Simulation summary

At the DFT (PBE) level, Er₄Co₂InGe₄ (space group C2/m) shows a unit cell volume of 429.0 Å³ and a number of atoms in the cell of 22. According to DFT (r2SCAN), Ru4CuAl5 (space group P4/mmm) has a unit cell volume (Z = 1) of 132.2 Å³. At the DFT (PBEsol) level, Cr₃Se₄ (space group R3̄) shows a unit cell volume (hexagonal axes) of 742.7 Å³, a number of atoms in the cell of 42 and a volume per atom of 17.68 Å³. According to PET-OMat-S (machine-learned potential), Ga₂AlBN₂P₂ (space group Pm) has a unit cell volume (8 atoms) of 110.5 Å³. At the DFT (r2SCAN) level, Zr₆CoSn₂ (space group P6̄2m) shows a unit cell volume (9 atoms) of 192.8 Å³. According to r²SCAN+rVV10, Cs₂MgS₂ (space group Ibam) has a unit cell volume (Z = 4) of 657.0 Å³. According to DFT (PBE), Ba2Sn (space group Pnma) has a unit cell volume (12 atoms) of 538.0 Å³. According to DFT (PBE), Ga₄AlAsPSb₃ (space group P1) has a unit cell volume of 532.4 Å³ and a number of formula units Z of 2. According to LAK, HfNbN2 (space group P-3m1) has a unit cell volume of 92.08 Å³, a number of formula units Z of 2 and a volume per atom of 11.51 Å³. At the PET-OMat-S (machine-learned potential) level, MnSnO₄ (space group Cmmm) shows a unit cell volume (Z = 2) of 134.2 Å³. At the r²SCAN+rVV10 level, Tl2CuCrSe4 (space group C2/c) shows a unit cell volume (Z = 4) of 818.6 Å³. According to PET-MAD-S 1.6 (machine-learned potential), AuAlSe2 (space group P42/m) has a unit cell volume of 230.6 Å³, a number of atoms in the cell of 8 and a volume per atom of 28.82 Å³.